Computed values

Formula & Symmetry & Case & Functional & Result \\
\hline
Hg3SO4 & C2 & start: r²SCAN & G₀W₀@r2SCAN & smallest direct quasiparticle gap from G0W0 on top of r2SCAN 3.60 eV; offset of the smallest direct gap above the band gap in G0W0 starting from r2SCAN 0.71 eV \\
Cd$_3$Br$_2$ & P-3m1, trigonal & - & a fit to the RPA's screening (on r2SCAN's bands) & screening wave vector 1.14 Å⁻¹ \\